First-principles data

Calculations on Br6CdKLa (P-31c, trigonal) with r²SCAN+rVV10 yield a cell volume per atom of 36 Å³/atom. Calculations on AgIn2Te3 (Imm2, orthorhombic) with r²SCAN+rVV10 yield a cell volume per atom of 34 Å³/atom. Calculations on BIn3N2P2 (P-4m2, tetragonal) (-0.75% biaxial strain in the (001) plane) with TM yield a cell volume per atom of 16 Å³/atom. Calculations on CrO6Rh3 (P21/c, monoclinic) with r²SCAN+U yield a cell volume per atom of 10 Å³/atom.